## (100)-oriented CaGdTl₂ surface (No. 123)
RPBE results
remark: on the GdTl side of (100), next to Gd and Tl
barrier to splitting gaseous N2 in RPBE: 0.26 eV